DFT results

Hf₃CoNi₂ intermetallic (P4/mmm) | r2SCAN | average partial charge on hafnium by Bader partitioning 1.38 e | average partial charge on cobalt by Bader partitioning -1.33 e | average partial charge on nickel by Bader partitioning -1.41 e